DFT results

Compound & Space group & Method & Unit cell volume [Å³] & Number of atoms in the cell & Volume per atom [Å³] \\
\hline
Ca$_2$MgAu$_2$ & C2/m & r²SCAN & 495.2 & 20 & 24.76 \\